Calculated properties

According to r2SCAN with spin–orbit coupling, Rb<sub>3</sub>InV<sub>2</sub>O<sub>8</sub> (space group P-3m1) has a valence spin splitting of 0.00 meV, a valence spin splitting coefficient α of 0.00 eV Å, a conduction spin splitting of 0.00 meV and a conduction spin splitting coefficient α of 0.00 eV Å.
At the r2SCAN with spin–orbit coupling level, NbO(AsO4) (space group Pnma) shows a valence spin splitting of 0.00 meV, a valence spin splitting coefficient α of 0.00 eV Å, a conduction spin splitting of 0.00 meV and a conduction spin splitting coefficient α of 0.00 eV Å.
At the r2SCAN with spin–orbit coupling level, CaTiSi<sub>2</sub>O<sub>7</sub> (space group C2) shows a valence spin splitting of 0.00 meV and a conduction spin splitting of 0.00 meV.
At the r2SCAN with spin–orbit coupling level, K2CuRhBr6 (space group Fm-3m) shows a valence spin splitting of 0.00 meV, a valence spin splitting coefficient α of 0.00 eV Å, a conduction spin splitting of 0.00 meV and a conduction spin splitting coefficient α of 0.00 eV Å.